When Hg2Zn4S3Se3 (space group P3m1) (-1% uniaxial strain along [0001]) is calculated with DD-r²SCANH, the calculated band gap is 1.78 eV.
When ordered SrMg₀.₇₅Zn₀.₂₅ (space group P4/mmm, no. 123) is calculated with r2SCAN, the Zn-site V_zz is -0.04 ×10²¹ V/m².
When Hg3SnTe2Cl6 (space group C2/m) is calculated with r²SCAN+rVV10, the conduction-band effective mass is 0.36 m_e.
We ran HSE06 on the Al_Hf–Mg_Hf center in HfO₂ (space group Pca2₁, no. 29) and found that its defect magnetic moment μ in the q = -3 state is 0 μ_B.